Within DFT (r2SCAN), MoRu<sub>5</sub> (space group Cm) is found to have a resistivity times mean free path along worst axis of 9.51 ×10⁻¹⁶ Ω m².

Within DFT (r2SCAN), Y<sub>2</sub>Sc<sub>5</sub>Zr (space group Pbam) is found to have a resistivity times mean free path along worst axis of 36.3 ×10⁻¹⁶ Ω m².

Within DFT (r2SCAN), MgMn<sub>6</sub>As<sub>4</sub> (space group P-6m2) is found to have a resistivity times mean free path along worst axis of 51.1 ×10⁻¹⁶ Ω m² and a spin polarisation of current of 21 %.

Within DFT (r2SCAN), ScHfSnC (space group P6<sub>3</sub>mc) is found to have a resistivity times mean free path along worst axis of 178 ×10⁻¹⁶ Ω m².

Within DFT (r2SCAN), alpha-Ta5Si3 (space group I4/mcm) is found to have a resistivity times mean free path along worst axis of 18.2 ×10⁻¹⁶ Ω m².

Within DFT (r2SCAN), Ca<sub>2</sub>Pt<sub>3</sub>AuZn<sub>4</sub> (space group P-4m2) is found to have a resistivity times mean free path along worst axis of 17.1 ×10⁻¹⁶ Ω m².

Within DFT (r2SCAN), Ti2Ge (space group Pnma) is found to have a resistivity times mean free path along worst axis of 60.3 ×10⁻¹⁶ Ω m².

Within DFT (r2SCAN), BaSrNi<sub>2</sub>As<sub>4</sub> (space group Amm2) is found to have a resistivity times mean free path along worst axis of 59.4 ×10⁻¹⁶ Ω m².

Within DFT (r2SCAN), CmPt<sub>2</sub>Sn (space group P6<sub>3</sub>/mmc) is found to have a resistivity times mean free path along worst axis of 26.8 ×10⁻¹⁶ Ω m².

LaCu<sub>2</sub>ZnGa (space group I-4m2) was studied in DFT (r2SCAN), where its resistivity times mean free path along worst axis equals 16.7 ×10⁻¹⁶ Ω m².

Mg<sub>2</sub>NiCu<sub>4</sub>Zn (space group P4/mmm) was studied in DFT (r2SCAN), where its resistivity times mean free path along worst axis equals 9.19 ×10⁻¹⁶ Ω m².

Within DFT (r2SCAN), Ca<sub>2</sub>Ir<sub>2</sub>In<sub>3</sub>Ga (space group Cm) is found to have a resistivity times mean free path along worst axis of 33.4 ×10⁻¹⁶ Ω m².